According to r2SCAN meta-GGA, orthorhombic O23Rb6Si10 [Amm2] (remark: signs depend on the cell's orientation) has a second-harmonic coefficient (d32) of -0.62 pm/V, a second-harmonic coefficient (d33) of 0.47 pm/V and a second-harmonic coefficient (d31) of 0.26 pm/V.
According to r2SCAN meta-GGA, tetragonal BaS2Se [P-421m] (remark: signs depend on the cell's orientation) has a second-harmonic coefficient (d14) of -1.68 pm/V.
According to r2SCAN meta-GGA, tetragonal Na6O5Pb [I4mm] (remark: signs depend on the cell's orientation) has a second-harmonic coefficient (d33) of 4.37 pm/V and a second-harmonic coefficient (d31) of 1.55 pm/V.
At the r2SCAN meta-GGA level, tetragonal AgH4NS4W [I-4] (remark: signs depend on the cell's orientation) shows a second-harmonic coefficient (d14) of -18.6 pm/V and a second-harmonic coefficient (d31) of -4.36 pm/V.
According to r2SCAN meta-GGA, tetragonal ordered Ge0.5Si0.5O2 [I-4] (remark: signs depend on the cell's orientation) has a second-harmonic coefficient (d14) of 1.14 pm/V and a second-harmonic coefficient (d31) of -0.54 pm/V.
According to r2SCAN meta-GGA, monoclinic CdCl2Cs2O6V2 [Cm] (remark: signs depend on the cell's orientation) has a second-harmonic coefficient (d31) of -2.45 pm/V, a second-harmonic coefficient (d32) of -2.28 pm/V, a second-harmonic coefficient (d11) of 2.22 pm/V, a second-harmonic coefficient (d12) of -1.59 pm/V, a second-harmonic coefficient (d33) of -1.47 pm/V and a second-harmonic coefficient (d13) of 0.00 pm/V.
According to r2SCAN meta-GGA, berlinite (AlPO4) [P3121] (remark: signs depend on the cell's orientation) has a second-harmonic coefficient (d11) of 0.34 pm/V.
According to r2SCAN meta-GGA, orthorhombic LaMgNO [Pca21] (remark: signs depend on the cell's orientation) has a second-harmonic coefficient (d33) of -9.00 pm/V, a second-harmonic coefficient (d31) of -3.87 pm/V and a second-harmonic coefficient (d32) of -0.16 pm/V.
At the r2SCAN meta-GGA level, orthorhombic monocalcium gallate (CaGa2O4) [Ama2] (remark: signs depend on the cell's orientation) shows a second-harmonic coefficient (d33) of 1.48 pm/V, a second-harmonic coefficient (d32) of -0.70 pm/V and a second-harmonic coefficient (d31) of -0.43 pm/V.
According to r2SCAN meta-GGA, Ga3AlN4 [P-43m] (remark: signs depend on the cell's orientation) has a second-harmonic coefficient (d14) of 3.45 pm/V.
According to r2SCAN meta-GGA, ABW-type AlCsO4Si (remark: signs depend on the cell's orientation) has a second-harmonic coefficient (d32) of -0.29 pm/V, a second-harmonic coefficient (d33) of 0.24 pm/V and a second-harmonic coefficient (d31) of -0.01 pm/V.
At the r2SCAN meta-GGA level, BaGa2O4 [Cmc21] (remark: signs depend on the cell's orientation) shows a second-harmonic coefficient (d33) of 2.54 pm/V, a second-harmonic coefficient (d32) of -1.96 pm/V and a second-harmonic coefficient (d31) of -0.44 pm/V.